Calculated properties

r²SCAN run on NiRhIn2 [P4/mmm, #123] finished: mean Bader basin volume (Ni) = 13.9 Å³, mean Bader basin volume (Rh) = 18.0 Å³, mean Bader basin volume (In) = 15.7 Å³
r²SCAN run on Mg3Au [P-3c1] finished: mean Bader basin volume (Mg) = 7.8 Å³, mean Bader basin volume (Au) = 56.1 Å³